Ga4Au5Cu (C2/m); r2SCAN; (ρλ)_max (worst transport axis) 14.9 ×10⁻¹⁶ Ω m²
Ti3Nb2B6 (Cmmm); r2SCAN; (ρλ)_max (worst transport axis) 27.2 ×10⁻¹⁶ Ω m²
Zr4Ir3Pd (Pm); r2SCAN; (ρλ)_max (worst transport axis) 21.2 ×10⁻¹⁶ Ω m²
Pt2NiMg8 (C2/m); r2SCAN; (ρλ)_max (worst transport axis) 17.1 ×10⁻¹⁶ Ω m²
PtY3O (Cmcm); r2SCAN; (ρλ)_max (worst transport axis) 60.1 ×10⁻¹⁶ Ω m²
Cu3PtHf2 (P4mm); r2SCAN; (ρλ)_max (worst transport axis) 65.0 ×10⁻¹⁶ Ω m²; degree of spin polarization of the current -20 %
MoTaSe2S2 (P-6m2); r²SCAN+rVV10; (ρλ)_max (worst transport axis) 179 ×10⁻¹⁶ Ω m²; degree of spin polarization of the current 9 %
Fe3CaGe2 (P63/mmc); r2SCAN; (ρλ)_max (worst transport axis) 24.2 ×10⁻¹⁶ Ω m²; degree of spin polarization of the current 66 %
Mo2Ga5 (P4/mbm); r2SCAN; (ρλ)_max (worst transport axis) 19.5 ×10⁻¹⁶ Ω m²
SnPtMg (Pnma); r2SCAN; (ρλ)_max (worst transport axis) 27.5 ×10⁻¹⁶ Ω m²
Rh9NiMn2 (P4/mmm); r2SCAN; (ρλ)_max (worst transport axis) 12.5 ×10⁻¹⁶ Ω m²; degree of spin polarization of the current 11 %
Zn3AuPtNiZr3 (P-6); r2SCAN; (ρλ)_max (worst transport axis) 33.3 ×10⁻¹⁶ Ω m²
AlZn2La (Amm2); r2SCAN; (ρλ)_max (worst transport axis) 40.2 ×10⁻¹⁶ Ω m²
HfFeSi (P-62m); r2SCAN; (ρλ)_max (worst transport axis) 63.9 ×10⁻¹⁶ Ω m²
AlTaRu2 (P4/mmm); r2SCAN; (ρλ)_max (worst transport axis) 77.7 ×10⁻¹⁶ Ω m²
YHfPt (Pnma); r2SCAN; (ρλ)_max (worst transport axis) 31.6 ×10⁻¹⁶ Ω m²
Ir2NiCo (I-4m2); r2SCAN; (ρλ)_max (worst transport axis) 14.7 ×10⁻¹⁶ Ω m²
Ca2LaGaO (P4/mmm); r2SCAN; (ρλ)_max (worst transport axis) 172 ×10⁻¹⁶ Ω m²
In3Mg5Ba2 (P-4m2); r2SCAN; (ρλ)_max (worst transport axis) 35.0 ×10⁻¹⁶ Ω m²
Mg5Rh (C2/m); r2SCAN; (ρλ)_max (worst transport axis) 19.7 ×10⁻¹⁶ Ω m²
PtNi (P2/m); r2SCAN; (ρλ)_max (worst transport axis) 14.7 ×10⁻¹⁶ Ω m²; degree of spin polarization of the current 45 %
GaPtY2 (P4/mmm); r2SCAN; (ρλ)_max (worst transport axis) 15.4 ×10⁻¹⁶ Ω m²
HfMgAs2 (R-3m); r2SCAN; (ρλ)_max (worst transport axis) 60.6 ×10⁻¹⁶ Ω m²
Zn6MoTi (P4/mmm); r2SCAN; (ρλ)_max (worst transport axis) 28.0 ×10⁻¹⁶ Ω m²
ScLa3Ge2 (Immm); r2SCAN; (ρλ)_max (worst transport axis) 44.5 ×10⁻¹⁶ Ω m²; degree of spin polarization of the current 27 %
Ga11NiLa (C2/m); r2SCAN; (ρλ)_max (worst transport axis) 15.4 ×10⁻¹⁶ Ω m²
GaInAg2Sr (Imm2); r2SCAN; (ρλ)_max (worst transport axis) 17.1 ×10⁻¹⁶ Ω m²
PtRhHf2 (Cmcm); r2SCAN; (ρλ)_max (worst transport axis) 79.6 ×10⁻¹⁶ Ω m²
CuHf2LaP4 (Cmcm); r2SCAN; (ρλ)_max (worst transport axis) 77.5 ×10⁻¹⁶ Ω m²
Zn2Pt3Y (P63/mmc); r2SCAN; (ρλ)_max (worst transport axis) 21.0 ×10⁻¹⁶ Ω m²
BaNi8P4 (I4/m); r2SCAN; (ρλ)_max (worst transport axis) 18.5 ×10⁻¹⁶ Ω m²
NbTi3C4 (Cmmm); r2SCAN; (ρλ)_max (worst transport axis) 12.8 ×10⁻¹⁶ Ω m²